[r2SCAN+rVV10] Cu₂HgSiTe₂Se₂ in C2: magnetic moment = 0.00 μ_B/atom
[revPBE0] Li₃RhO₄ in Cmmm: magnetic moment = 0.00 μ_B/atom
[r2SCAN+rVV10] NaInGeSiAs₄ in I4̄: magnetic moment = 0.00 μ_B/atom
[DFT (r2SCAN)] SrFe2Si2 in I4/mmm: magnetic moment = 0.00 μ_B/atom
[DFT (PBEsol)] Sc₃CoCu₂(010) slab in Cmmm, 20.2 Å thick: magnetic moment = 0.03 μ_B/atom
[DFT (r2SCAN)] FeIr₂Cu in C2/m: magnetic moment = 0.00 μ_B/atom
[r2SCAN+rVV10] B₂SeS₂ in Cc: magnetic moment = 0.00 μ_B/atom
[DFT (r2SCAN)] Na₁₀EuSn₁₂ in I4̄3m: magnetic moment = 0.00 μ_B/atom
[DFT (r2SCAN)] Ba2InIrO6 in C2/m: magnetic moment = 0.20 μ_B/atom
[r2SCAN+U+rVV10] K2AgMnBr5 in Cmc21: magnetic moment = 0.00 μ_B/atom
[DFT (r2SCAN)] Sr2YbH2Cl2F2 in Cmce: magnetic moment = 0.00 μ_B/atom
[DFT (r2SCAN)] V4SiC2S in P-6m2: magnetic moment = 0.00 μ_B/atom
[DFT (r2SCAN)] NbMn₃Ga₂C₂ in P3m1: magnetic moment = 0.00 μ_B/atom
[r2SCAN+rVV10] Hg₃GeO₄ in P1: magnetic moment = 0.00 μ_B/atom
[DFT (r2SCAN)] V₁₁FeB₈ in P2/m: magnetic moment = 0.09 μ_B/atom
[hybrid DFT (HSE06)] NaMoTl₂F₆ in Fm3̄m, +1% equibiaxial strain in (111): magnetic moment = 0.30 μ_B/atom